Computed values

Compound  Space group  Functional  Remark  Result
AgCdInS3  Cm, No. 8  HISS+SOC  doubtful  hole mass (harmonic mean over directions) 0.521 m_e
GeMg4O8Sn  Cm, No. 8  WC  doubtful  hole mass (harmonic mean over directions) 1.978 m_e
Sr2Al2Si2PN5  P1  PBEsol  -  hole mass (harmonic mean over directions) 0.892 m_e; shear modulus (Hill average) 73.33 GPa; Young's modulus (Hill average) 186.4 GPa; highest zone-centre vibration of the computed cell 950.1 cm⁻¹; energy of mixing from SrAlSiN3 and SrAlSiP3 in the P21 structure 91.96 meV/atom; Poisson's ratio (Hill average) 0.271
tin monoxide  Pmn21, No. 31  HSE06  doubtful  hole mass (harmonic mean over directions) 0.685 m_e